First-principles data

- SrSnZr2O6 (R3, no. 146): MACE-MPA-0 (machine-learned potential) shear modulus (VRH average) 25.42 GPa, aggregate Young's modulus Y (VRH) 67.26 GPa, elastic stiffness constant C11 150.2 GPa, elastic stiffness constant C12 88.28 GPa, elastic stiffness constant C13 49.96 GPa, elastic stiffness constant C33 46.57 GPa
- La2RuAl3 (R-3m): DFT-r2SCAN real part of the dielectric function at 633 nm -3.4, ε″(633 nm) 24
- ordered Y2AgIn0.5Al0.5 (R-3m, no. 166): DFT-r2SCAN shortest Y–Ag bond length 3.10 Å, shortest Y–Al bond length 3.13 Å, shortest Y–In bond length 3.20 Å
- Ca5Mg2In (Pbam): DFT-r2SCAN shortest Ca–In bond length 3.22 Å, shortest Ca–Mg bond length 3.45 Å
- Ag2SO3 (P21/c), Ca on Ag's site, site 4e at 0.07 0.02 0.2, in the growth that favours it most: r²SCAN with HSE06 band edges (remark: further charges may be stable) midgap formation energy 2.80 eV
- NaCl-type terbium arsenide, holes in the valence band: DFT-HSE06 S at carrier concentration 1e+18 cm⁻³ and T = 600 K -10 μV K⁻¹, S at carrier concentration 1e+19 cm⁻³ and T = 600 K -10 μV K⁻¹, S at carrier concentration 1e+20 cm⁻³ and T = 600 K -7 μV K⁻¹, S at carrier concentration 1e+21 cm⁻³ and T = 600 K 24 μV K⁻¹
- ordered Al0.5In0.5P0.25As0.25Sb0.5 (Cm, no. 8), uniaxial [100] strain of -1.5%, laterally clamped: DFT-HSE06 minimum optical phonon frequency ω_min at the Γ point (imaginary modes negative) 39.38 cm-1
- Ca3Cu3(PO4)4 (P21/c, no. 14): r²SCAN+U avg. Bader charge (Ca) 1.68 e, avg. Bader charge (Cu) 1.30 e, avg. Bader charge (P) 3.87 e, avg. Bader charge (O) -1.53 e